Simulation summary

Nb(110) on LiF(001) / r²SCAN+rVV10 / equilibrium interface separation d_eq 2.59 Å
NiAl(110) on ZrO2(101) (tetragonal zirconia structure) / r²SCAN+rVV10 / equilibrium interface separation d_eq 1.66 Å
Ir(111) on YOF(0001) / r²SCAN+rVV10 / equilibrium interface separation d_eq 2.43 Å
Ir(001) on ScN(001) (rock salt structure) / r²SCAN+rVV10 / equilibrium interface separation d_eq 2.29 Å
Zn(0001) on RuO₂(100) / r²SCAN+rVV10 / equilibrium interface separation d_eq 1.24 Å
monolayer α-In2Se3 (octahedral In down) on TaN(100) / r²SCAN+rVV10 (remark: the sheet didn't stay whole) / interfacial separation d_int 2.548 Å / work function Φ of the contact 3.145 eV / vacuum level shift on adding the 2D layer 1.203 eV
Ga(010) on B₂O₃(01−11) / r²SCAN+rVV10 / equilibrium interface separation d_eq 2.96 Å
Os(0001) on Zr-terminated CaZrO₃(010) / r²SCAN+rVV10 / equilibrium interface separation d_eq 2.15 Å
Ti(0001) on LaScO₃(001) / r²SCAN+rVV10 / equilibrium interface separation d_eq 1.25 Å
Sn(100) on SiC(11−20) (4H structure) / r²SCAN+rVV10 / equilibrium interface separation d_eq 2.27 Å
Ag(001) on TeO₂(101) / r²SCAN+rVV10 / equilibrium interface separation d_eq 2.31 Å
Rh(001) on LaScO3(001) (orthorhombic perovskite structure) / r²SCAN+rVV10 / equilibrium interface separation d_eq 1.63 Å
Ir(111) on rutile-structured GeO₂(100) / r²SCAN+rVV10 / equilibrium interface separation d_eq 2.01 Å
In(101) on Zr-ended CaZrO3(010) (orthorhombic perovskite structure) / r²SCAN+rVV10 / equilibrium interface separation d_eq 2.57 Å
Ti(0001) on TaB(101) / r²SCAN+rVV10 / equilibrium interface separation d_eq 1.70 Å
Ag(001) on MgSiN₂(010) / r²SCAN+rVV10 / equilibrium interface separation d_eq 2.09 Å
Mg(0001) on diamond-structured C(111) / r²SCAN+rVV10 / equilibrium interface separation d_eq 2.04 Å
In(101) on AlF3(11−20) (rhombohedral trifluoride structure) / r²SCAN+rVV10 / equilibrium interface separation d_eq 2.96 Å
Re(0001) on PdCoO2(01−12) (delafossite structure) / r²SCAN+rVV10 / equilibrium interface separation d_eq 1.80 Å
Al(111) on SnO(001) / r²SCAN+rVV10 / equilibrium interface separation d_eq 2.74 Å
Rh(001) on La₂O₃(0001) / r²SCAN+rVV10 / equilibrium interface separation d_eq 1.69 Å
Fe(110) on LiTaO₃(10−10) / r²SCAN+rVV10 / equilibrium interface separation d_eq 1.59 Å
Rh(111) on rutile-structured GeO₂(101) / r²SCAN+rVV10 / equilibrium interface separation d_eq 1.76 Å